Calculated properties

Calculations on interstitial Cl in wurtzite AlN in P63mc with r2SCAN with HSE06 band edges yield an average phonon energy for hole capture in charge state -1 of 27 meV.